Computed values

Crystal & Functional & Energy relative to the wurtzite structure [meV/atom] \\
\hline
zinc-blende beryllia & DFT (PBEsol) & 7.01 \\